Computed values

rhombohedral CsOsCl6 [R-3m, No. 166], 189Os Mössbauer spectroscopy
functional: r2SCAN+rVV10
Os isomer shift relative to a ¹⁸⁹Ir source: 0.16 mm/s